DFT results

Crystal, Symmetry, Method, Weiss constant θ without 4f-electron moments [K]
IrSm₂NaO₆, P2₁/c, r2SCAN meta-GGA, 4.0